Simulation summary

formula	space group	system	functional	remark	result
Hf6B3N2	C2/m	-	r2SCAN	doubtful	lattice constant b 9.973 Å
monoclinic TaNO₂F₆	C2/m	under 1 GPa pressure	HSE06+D3	-	lattice constant b 6.089 Å; lattice constant c 5.041 Å; density 4.141 g/cm³; mean distance to the nearest neighbour 1.669 Å; mean distance from the Ta site to its 6 nearest neighbours 1.904 Å
monoclinic RbKP₂F₈	C2	-	r2SCAN	doubtful: two programs disagree under PBEsol	lattice constant b 4.712 Å; β of the conventional cell 105.2 °